- SrMoS3 (Pm-3m): AM05 V/N 20.9 A^3/atom
- CrNbF6 (P4/mmm), spins ferromagnetic: DFT-r2SCAN density of states within about 0.2 eV of the Fermi energy 0.332 states/eV per atom, near-EF spin polarization -35.90 %, largest on-site spin moment 3.126 μB
- NdRh2P2 (P4/nmm), (101) surface, ending in half a plane of Nd over RhP: DFT-r2SCAN Nd surface-atom displacement along the outward normal, referenced to the slab center -0.23 angstrom
- TiTaC2 (R-3m), (10-11) surface, ending in C over Ta and, on the other side, ending in Ti over C: DFT-r2SCAN γ_avg 3.50 J/m², mean direction-averaged surface stress (tensile positive) 0.6 N/m
- Gd₃FeAlS₇ (P6₃): r2SCAN and HSE06 maximum thickness-shear-mode (TSM) coupling coefficient k² 4.4 %, maximum effective transverse piezoelectric coefficient e31,f 0.49 C m⁻², max. energy harvesting FoM 1.7 GPa
- YMnInTe₃ (P2₁/m): r2SCAN+rVV10 me* at 8° from [101] 0.74 m_e, me* at 13° from [10−1] 1.5 m_e, electron effective mass along b 1.9 m_e
- TiPo (P6₃/mmc): DFT-r2SCAN density of states at the Fermi level 0.69 per eV per atom
- Ba₂GeTe₂S₂ (P2₁/m), evaluated at temperature T = 300 K: r2SCAN+rVV10 frequency ω at which the normalized cumulative κL of 100 nm grains reaches 50% 35 cm⁻¹, frequency ω at which the normalized cumulative κL of 100 nm grains reaches 90% 81 cm⁻¹